With r2SCAN+rVV10, we obtain for Bi1 S5 Sn4 [I4] an atomic volume of 24.9 Å³/atom.
Calculations on Li2YMnSe4 [P2/m] with r2SCAN yield a closest Mn–Se contact distance of 2.63 Å, a closest Li–Se contact distance of 2.69 Å and a closest Y–Se contact distance of 2.82 Å.
With r2SCAN with HSE06 band edges, we obtain for a Si interstitial (Si_i) in cubic Sc2O3 [Ia-3] (defect formation energy minimized over growth conditions) a charge-state +4 formation energy (E_F at the VB maximum) of -9.89 eV, a charge-state +3 formation energy (E_F at the VB maximum) of -5.49 eV, a charge-state 0 formation energy (E_F at the VB maximum) of 6.07 eV and a charge-state -1 formation energy (E_F at the VB maximum) of 10.99 eV.
With r2SCAN+U, we obtain for LiMgMoF6 [P-31c] a DOS effective mass m_d* of the conduction band of 29 m_0, a 300 K effective density of conduction-band states N_C of 4e+21 per cm³, a ΔE to next CB (same spin) of 0.00 eV, a valence-band density-of-states effective mass of 29 m_0, an effective DOS N_v (T = 300 K) of 3.9e+21 per cm³ and a splitting between the top valence band and the next same-spin band of 0.00 eV.
With HSE06, we obtain for CdClF [R-3m] a theoretical E_g of 4.57 eV.
With r2SCAN+rVV10, we obtain for Cl8 Cu2 Ga2 Se7 [C2/c] an average net Bader charge per Cu atom of 0.56 e, an average net Bader charge per Ga atom of 1.65 e, an average net Bader charge per Se atom of 0.05 e and an average net Bader charge per Cl atom of -0.60 e.
With r2SCAN+U, we obtain for Mg10FeO11 [P-1] an atomic volume of 9.4 Å³/atom.
With r2SCAN, we obtain for Al1 Ni2 Pt1 [P4/mmm] a net magnetization of 0.23 μB per atom.
Calculations on Ba2Au2Sn [Immm] with r2SCAN yield an atomic volume of 30.5 Å³/atom.
With perturbation theory (r2SCAN), we obtain for CuAgP4 [P21] (temperature: 600, bands: hse06, carriers: holes, doping: 19) a high-frequency dielectric constant used as input to AMSET of 13.7.
With AM05, we obtain for Co3 Mn5 Ta3 Zn1 [P3m1] (remark: doubtful: it includes the strain energy of another functional's geometry) a formation energy of -0.25 eV/atom.
With r2SCAN + SOC, we obtain for holes in Bi2 Dy1 I1 O4 [P4/mmm] a Seebeck coefficient α for a doping density of 1e+18/cm³ at 300 K of 614 μV/K, a Seebeck coefficient α for a doping density of 1e+19/cm³ at 300 K of 416 μV/K, a Seebeck coefficient α for a doping density of 1e+20/cm³ at 300 K of 218 μV/K and a Seebeck coefficient α for a doping density of 1e+21/cm³ at 300 K of 54 μV/K.
Calculations on Ir2 W1 [Pnma] with r2SCAN yield a compression modulus of 370 GPa.
With r2SCAN+rVV10 shifted to the HSE06 gap, we obtain for Ag1 P2 Se6 Tm1 [P-31c] a static index of refraction (electronic only) of 2.66, an ion-clamped dielectric constant of 7.10, a refractive index at 589 nm of 2.91, a double refraction at long wavelengths of 0.296, a birefringence Δn at 589 nm of 0.382 and a photon energy hν at the 1 per micron onset of direct absorption of 2.65 eV.
Calculations on Mg1 N1 Ni1 [P4/mmm] with HSE06 yield a max abs(m) in Ni atomic spheres of 0.80 μB and a max abs(m) in N atomic spheres of 0.15 μB.
As measured, BaSn(PO4)2 (C2/m) has an optical gap of 3.65 eV (UV absorption edge, UV-Vis absorption). Calculations on BaSn(PO4)2 [P-3] with HSE06 yield a theoretical direct gap E_g^dir of 6.26 eV, a theoretical band gap including spin-orbit coupling of 5.94 eV and a theoretical minimum vertical band gap in the presence of SOC of 6.24 eV.
With r2SCAN, against HSE06's band edges, we obtain for a F interstitial (F_i) in bixbyite In2O3 a defect acceptor level above the valence band edge of 1.12 eV and a deepest defect level measured from the nearest band edge of 1.12 eV.
With HSE06, we obtain for Bi2 Nb1 Rh2 Y1 [Pmn21] an ion-clamped dielectric constant of 17.8, an index of refraction (n) of 4.21, a birefringence Δn of 0.026, an electronic zero-frequency reflectivity R(0) of 0.380 and an electronic polarizability volume of 27.1 Å³ per formula unit.
Calculations on Cs3 In1 O12 S3 [R3c] with r2SCAN yield a S 3p electron count per atom (filled states) of 1.2, a mean energy of the filled sulfur 3p states measured from the valence band edge of -5.77 eV, an O 2p electron count per atom (filled states) of 4.9 and a mean energy of the filled oxygen 2p states measured from the valence band edge of -2.53 eV.
Calculations on Ge1 S1 [Imm2] with r2SCAN yield a NLO coefficient d_powder of 21.9 pm/V, a maximum SHG coefficient d for parallel pump and harmonic polarizations of 50.3 pm/V and a Miller's rule coefficient Δ of 0.062 pm/V.
With r2SCAN, we obtain for Ca5Y [P2/m] a Ca 3d partial density of states at the Fermi level per eV per Ca atom of 0.54 and an Y 4d partial density of states at the Fermi level per eV per Y atom of 1.23.
Calculations on Ba6 N6 O1 Os2 [R-3] with r2SCAN yield an average phonon frequency of 217 cm⁻¹, a Debye characteristic temperature from the first moment of the phonon spectrum of 417 K, a widest gap in the phonon density of states of 274 cm⁻¹, an E_ZPE of 40.4 meV per atom and a heat capacity per unit mass at constant volume and 298 K of 0.252 J/g·K.
With HISS, we obtain for Cu1 Ni1 P1 [P4/nmm] a theoretical E_g of 0.00 eV.
Calculations on Fe3 Zn1 [Cmmm] with r2SCAN yield a net magnetization of 0.00 μB per atom.